First-principles data

Q: What does r2SCAN give for NiRh3Ge4 in Pm?
A: The number of 3d electrons per nickel atom in filled states is 8.9, the normalized first moment of the occupied Ni 3d projected density of states about E_F is -2.06 eV, the number of 4d electrons per rhodium atom in filled states is 8.4, the normalized first moment of the occupied Rh 4d projected density of states about E_F is -2.85 eV, the number of 4s electrons per germanium atom in filled states is 1.4 and the normalized first moment of the occupied Ge 4s projected density of states about E_F is -8.98 eV.

Q: What does r2SCAN give for NiPd9Cu2 in P4/mmm?
A: The number of 3d electrons per nickel atom in filled states is 8.7, the number of 4d electrons per palladium atom in filled states is 9.3 and the number of 3d electrons per copper atom in filled states is 9.8.